First-principles data

r²SCAN+U predicts that CuZn2As2O6 (Pbam) has a cell volume (Z = 4) of 686.0 Å³.
r²SCAN+rVV10 gives CaY14HfON15 (P4/mmm) a cell volume (32 atoms) of 457.6 Å³ and a volume per atom of 14.30 Å³.
rVV10 predicts that Fe2Ga2Se5 (P-3m1) (remark: not the ground state) has a cell volume (9 atoms) of 201.7 Å³.
r²SCAN gives monoclinic S2SeSr5Te2 (C2/m, #12) a cell volume of 642.8 Å³, a number of atoms in the cell of 20 and a volume per atom of 32.14 Å³.
MACE-MPA-0 (machine-learned potential) predicts that hcp elemental cadmium (P6_3/mmc, #194) has a cell volume of 45.99 Å³, a number of atoms in the cell of 2 and a volume per atom of 22.99 Å³.
GGA-PBEsol predicts that spinel-type lithium orthomolybdate has a cell volume of 591.7 Å³ and a number of formula units Z of 8.
GGA-PBEsol predicts that SnSi2O6 (C2) has a cell volume (18 atoms) of 254.7 Å³.
GGA-PBE gives SrHfAu8Sb4 (C2/m) a cell volume of 630.4 Å³, a number of atoms in the cell of 28 and a volume per atom of 22.52 Å³.
GGA-PBEsol gives orthorhombic B4NbZr (Immm, #71) a cell volume of 114.6 Å³ and a number of formula units Z of 2.
r²SCAN+rVV10 gives monoclinic Be2CdTe3 (Cc, #9) a cell volume of 1240 Å³, a number of atoms in the cell of 48 and a volume per atom of 25.84 Å³.
r²SCAN gives trigonal AlAu4In2Sn3 (P3m1, #156) a cell volume (Z = 1) of 228.2 Å³ and a volume per atom of 22.82 Å³.
r²SCAN predicts that tetragonal Al3In (I4/mmm, #139) has a cell volume (8 atoms) of 147.3 Å³.
r²SCAN predicts that trigonal Mn9Rh2Te9 (P-3, #147) has a cell volume (20 atoms) of 464.8 Å³ and a volume per atom of 23.24 Å³.
rSCAN predicts that Hf2TaC3 (I4/mmm) has a cell volume of 143.5 Å³, a number of atoms in the cell of 12 and a volume per atom of 11.96 Å³.
GGA-PBEsol predicts that monoclinic Pd5Pt3Zn3 (Cm, #8) has a cell volume of 316.0 Å³, a number of formula units Z of 2 and a volume per atom of 14.36 Å³.
r²SCAN predicts that rhombohedral As2LaTi (R-3m, #166) has a cell volume (hexagonal axes) of 271.5 Å³ and a number of atoms in the cell of 12.